DFT results

[HSE06] SrCa3N2F2 (P-4m2, No. 115): magnetic moment per formula unit = 0.00 μB
[PBEsol] CaVS3 (Pnma, No. 62) (remark: another spin order may be lower): magnetic moment = 0.92 μB per formula unit